Within PBEsol+DMFT, a (10-10)-oriented surface of Ti-Cu-Al compound TiCu3Al2 (P6_3/mmc) (3.5 Å film) is found to have a Sommerfeld parameter γ of 17.382 mJ/(mol K²).
A (0001)-oriented surface of Ti-Co compound TiCo3 (P6_3/mmc) (10.3 Å film) was studied in PBEsol+DMFT, where its Sommerfeld parameter γ equals 30.436 mJ/(mol K²).
Within PBEsol+DMFT, the Sc-Cd-Pd compound ScCdPd4 (F-43m) is found to have a Sommerfeld parameter γ of 5.802 mJ/(mol K²).
Within PBEsol+DMFT, Rh2ZnB2 (I4/mmm) is found to have a Sommerfeld parameter γ of 3.030 mJ/(mol K²).
Within PBEsol+DMFT, the Ta-Ti-Cr-Fe compound Ta4TiCrFe2 (P4/mmm) is found to have a Sommerfeld parameter γ of 17.712 mJ/(mol K²).
Within PBEsol+DMFT, Hf4FeCuP2 (hafnium iron copper phosphide) (Pm) (+2% uniaxial strain along [001]) is found to have a Sommerfeld parameter γ of 13.656 mJ/(mol K²).
Within PBEsol+DMFT, Co6Pd (I4/mmm) is found to have a Sommerfeld parameter γ of 140.98 mJ/(mol K²).
Within PBEsol+DMFT, the Ta-V-Ti-Ga compound TaVTi4Ga2 (I4/mmm) (-2% biaxial strain in the (001) plane) is found to have a Sommerfeld parameter γ of 55.536 mJ/(mol K²).
Within PBEsol+DMFT, LaNi3Cu2 (P6/mmm) is found to have a Sommerfeld parameter γ of 12.090 mJ/(mol K²). Measurements on LaNi3Cu2 (P6/mmm) find a Sommerfeld coefficient of 16.14 mJ/(mol K²) (Haucke compound, polycrystal, low-temperature calorimetry).
Within PBEsol+DMFT, the Co-Pt-Pd-Ni compound Co3Pt2PdNi2 (Pmmm) is found to have a Sommerfeld parameter γ of 210.56 mJ/(mol K²).
CrB-type VB (Cmcm) was studied in PBEsol+DMFT, where its Sommerfeld parameter γ equals 1.772 mJ/(mol K²).
Within PBEsol+DMFT, Y2Ni2Te (yttrium nickel telluride) (P-6m2) is found to have a Sommerfeld parameter γ of 16.410 mJ/(mol K²).
Within PBEsol+DMFT, a Cu3Au-type Ni3In(311) slab (4.4 Å film) is found to have a Sommerfeld parameter γ of 33.016 mJ/(mol K²).
Within PBEsol+DMFT, NbNiGe (niobium nickel germanide) (I4/mmm) is found to have a Sommerfeld parameter γ of 7.104 mJ/(mol K²).
Within PBEsol+DMFT, a Ba1 Mo1 O6 Sb1(11-20) slab (P312) (5.4 Å film) is found to have a Sommerfeld parameter γ of 13.374 mJ/(mol K²).
Within PBEsol+DMFT, HfZrPt4Ni2 (I4/mmm) is found to have a Sommerfeld parameter γ of 4.856 mJ/(mol K²).
RhPdO2 (rhodium palladium oxide) (R-3m) was studied in PBEsol+DMFT, where its Sommerfeld parameter γ equals 1.824 mJ/(mol K²).
ordered CoSbTe0.5S0.5 (P2_1) was studied in PBEsol+DMFT, where its Sommerfeld parameter γ equals 1.914 mJ/(mol K²).
Se5 Sn3 Te3 V1 (P3m1) was studied in PBEsol+DMFT, where its Sommerfeld parameter γ equals 58.58 mJ/(mol K²).
Y4NiPd3As4 (Pm) was studied in PBEsol+DMFT, where its Sommerfeld parameter γ equals 1.31 mJ/(mol K²).
Within PBEsol+DMFT, VO2 (vanadium oxide) (Pa-3) is found to have a Sommerfeld parameter γ of 113.82 mJ/(mol K²).
Within PBEsol+DMFT, Mo1 S2 Se2 V1 (P-6m2) is found to have a Sommerfeld parameter γ of 14.238 mJ/(mol K²).
the La-Co-Sn compound La5CoSn (P4/mmm) (-3.6% biaxial strain in the (001) plane) was studied in PBEsol+DMFT, where its Sommerfeld parameter γ equals 19.537 mJ/(mol K²).
Within PBEsol+DMFT, the Ti-Mo-Rh compound Ti2MoRh (Fm-3m) is found to have a Sommerfeld parameter γ of 11.008 mJ/(mol K²).